Computed values

We ran r²SCAN+U on NiRhF4 (space group P-1) and found that its C<sub>11</sub> is 121 GPa, its C<sub>12</sub> is 75.7 GPa, its C<sub>13</sub> is 95.6 GPa, its C<sub>22</sub> is 153 GPa, its C<sub>23</sub> is 92.3 GPa and its C<sub>33</sub> is 163 GPa.
We ran r²SCAN+rVV10 on 2H-carborundum (space group P6<sub>3</sub>mc) and found that its formation energy from the elements is -0.32 eV per atom. In experiments on SiC (β, cubic, F-43m), the formation enthalpy is -65.3 kJ/mol (298 K).
When NiRhPdGa (space group F-43m) is calculated with PBEsol+DMFT, the largest long-lived d-shell local moment in the paramagnetic state is 0.751 μB and the maximum short-time (τ = 0) d-shell moment is 1.167 μB.
When Y<sub>2</sub>CoPd (space group P4/mmm) is calculated with DFT-r2SCAN, the formation energy from the elements is -0.51 eV per atom.
We ran r²SCAN with spin–orbit coupling on Fe2Pt8In (space group C2/m) and found that its magnetic anisotropy constant K is 4.37 MJ/m³, its E<sub>MCA</sub> is 2.3 meV per magnetic atom, its μ₀H_a is 18 T, its dimensionless magnetic hardness (κ) is 3.89, its theoretical maximum energy product is 72 kJ/m³ and its spin-only saturation magnetization μ₀M_s is 0.60 T.
When UPdIn (space group P-62m) is calculated with DFT-r2SCAN, the principal component of the electric field gradient at the indium site is 5.77 ×10²¹ V/m², the EFG asymmetry (In) is 0.25, the magnitude of the In quadrupole coupling constant is 108 MHz and the maximum indium nuclear quadrupole resonance (NQR) frequency is 17.9 MHz.
We ran HSE06 with spin–orbit coupling on Bi2SrZn (space group I4/mmm) and found that its 300 K thermoelectric power (TEP) without doping is -6 μV K⁻¹, its 600 K thermoelectric power (TEP) without doping is -33 μV K⁻¹ and its 900 K thermoelectric power (TEP) without doping is -43 μV K⁻¹.
We ran r²SCAN with HSE06 band edges on a Cr-for-As substitution (Cr<sub>As</sub>) in diarsenic pentoxide (space group P4<sub>1</sub>2<sub>1</sub>2) (site 4a at 0.72 0.72 0) and found that its zero-phonon line for hole capture in charge state 0 is 1.90 eV, its d<sub>FC</sub> (hole capture, initial charge state 0) is 0.93 eV, its mean phonon energy ħω for hole capture at q = 0 is 84 meV, its S (Huang–Rhys, lower bound) for h⁺ capture at q = 0 is 11.1, its classical nonradiative hole-trapping barrier (defect charge 0 before capture) is 0.25 eV and its photoluminescence peak energy for radiative recombination of a valence-band hole with the defect in charge state 0 is 0.97 eV.
We ran DFT-r2SCAN on In<sub>2</sub>Ga<sub>4</sub>Bi (space group P2/m) and found that its formation energy from the elements is 0.12 eV per atom.
We ran r²SCAN+rVV10 on Ba2CuHfSe5 (space group Cmc21) and found that its V/N is 27.0 Å3/atom.
When Ti<sub>2</sub>CN (space group R-3m) is calculated with DFT-r2SCAN, the dω/dP of the highest-frequency phonon is 3.1 cm-1/GPa, the mode Grüneisen parameter γ(ω<sub>max</sub>) is 1.22, the γ<sub>min</sub> for phonon modes with ω ≥ 50 cm-1 is 1.22 and the B<sub>0</sub> is 280 GPa.
We ran DFT-r2SCAN on TlPm(SO<sub>4</sub>)<sub>2</sub> (space group C2/m) and found that its principal component of the electric field gradient at the thallium site is -4.61 ×10²¹ V/m², its EFG asymmetry (Tl) is 0.02, its principal component of the electric field gradient at the sulfur site is -2.95 ×10²¹ V/m², its EFG asymmetry (S) is 0.15, its magnitude of the S quadrupole coupling constant is 4.94 MHz and its maximum sulfur nuclear quadrupole resonance (NQR) frequency is 2.48 MHz.
We ran r²SCAN+rVV10 on NbWSe<sub>2</sub>Te<sub>2</sub> (space group P3m1) and found that its wavenumber of the lowest-lying optical phonon at the Brillouin zone centre (negative if imaginary) is 20.16 cm^-1.
We ran DFT-r2SCAN on SrIr<sub>3</sub>Sn<sub>2</sub> (space group P6/mmm) and found that its 400–700 nm absorption cross section per volume of a sphere in water in the small-particle limit is 23 μm²/μm³ and its 700–1350 nm absorption cross section per volume of a sphere in water in the small-particle limit is 4.9 μm²/μm³.
We ran r²SCAN with spin–orbit coupling on mobile electrons in SrCa<sub>5</sub>Se<sub>6</sub> (space group C2/m) and found that its Seebeck coefficient at 900 K and a carrier concentration of 1e+18 cm⁻³ is -636 μV K⁻¹, its Seebeck coefficient at 900 K and a carrier concentration of 1e+19 cm⁻³ is -438 μV K⁻¹, its Seebeck coefficient at 900 K and a carrier concentration of 1e+20 cm⁻³ is -245 μV K⁻¹ and its Seebeck coefficient at 900 K and a carrier concentration of 1e+21 cm⁻³ is -84 μV K⁻¹.
When K3GdF6 (space group P21/c) is calculated with r²SCAN+rVV10 (remark: the highest polar mode's), the frequency of the q = 0 transverse optical mode is 384 cm^-1.